First-principles data

We ran r²SCAN on hexagonal Na3Bi in #194 and found that its conventional cell volume (Z = 2) is 234.3 Å³ and its volume per atom is 29.29 Å³.
We ran r2SCAN+rVV10 on Ca2Hg2N in #166 and found that its conventional cell volume (hexagonal axes, Z = 3) is 328.6 Å³.
When ZrNiSi in #74 is calculated with GGA-PBEsol, the conventional cell volume is 168.7 Å³, the number of formula units Z is 4 and the volume per atom is 14.06 Å³.
When Bi2In2Se5 in #156 is calculated with r2SCAN+rVV10, the conventional cell volume (9 atoms) is 264.2 Å³.